DFT results

Compound	Symmetry	Case	Theory	Remark	Result
Lu2SeO5	Aem2	-	PBEsol	doubtful: it includes the strain energy of another functional's geometry	formation energy -2.51 eV/atom
Ba2CoRuO6	I4/mmm	99Ru Mössbauer resonance	r2SCAN	-	isomer shift against Ru metal (Ru) 0.07 mm/s; quadrupole coupling (Ru) 0.54 mm/s; field gradient Vzz (Ru) 6.99 ×10²¹ V/m²; field gradient's asymmetry (Ru) 0.00
Pt2Ag	P-3m1	-	rMS-RPBEl	-	density of states within about 0.4 eV of the Fermi level 0.975 states/eV per atom
CsErZnSe3	Cmcm	temp. 300 K	r2SCAN+rVV10	-	cubic forces at classical thermal displacements percent of harmonic 20; four phonon percent of heat carrying phonons scattering 13; tunnelling percent of conductivity 5